DFT results

[r²SCAN+SOC] Mg1 O4 Sc2 [Fd-3m, No. 227], mobile electrons: thermopower at 300 K for a doping level of 1e+18 cm⁻³ = -547 μV K⁻¹, thermopower at 300 K for a doping level of 1e+19 cm⁻³ = -350 μV K⁻¹, thermopower at 300 K for a doping level of 1e+20 cm⁻³ = -166 μV K⁻¹, thermopower at 300 K for a doping level of 1e+21 cm⁻³ = -48 μV K⁻¹
[r²SCAN+SOC] Ag1 Ba1 La1 Se1 Te2 [Cmcm, No. 63], hole-type charge carriers: thermopower at 300 K for a doping level of 1e+18 cm⁻³ = 472 μV K⁻¹, thermopower at 300 K for a doping level of 1e+19 cm⁻³ = 282 μV K⁻¹, thermopower at 300 K for a doping level of 1e+20 cm⁻³ = 130 μV K⁻¹, thermopower at 300 K for a doping level of 1e+21 cm⁻³ = 33 μV K⁻¹
[HSE06+SOC] cubic scandium oxide [Ia-3, No. 206], mobile electrons: thermopower at 300 K for a doping level of 1e+18 cm⁻³ = -501 μV K⁻¹, thermopower at 300 K for a doping level of 1e+19 cm⁻³ = -306 μV K⁻¹, thermopower at 300 K for a doping level of 1e+20 cm⁻³ = -129 μV K⁻¹, thermopower at 300 K for a doping level of 1e+21 cm⁻³ = -37 μV K⁻¹
[r²SCAN+SOC] Mg3 N4 W1 [Pmn2_1, No. 31], hole-type charge carriers: thermopower at 300 K for a doping level of 1e+18 cm⁻³ = 694 μV K⁻¹, thermopower at 300 K for a doping level of 1e+19 cm⁻³ = 496 μV K⁻¹, thermopower at 300 K for a doping level of 1e+20 cm⁻³ = 303 μV K⁻¹, thermopower at 300 K for a doping level of 1e+21 cm⁻³ = 140 μV K⁻¹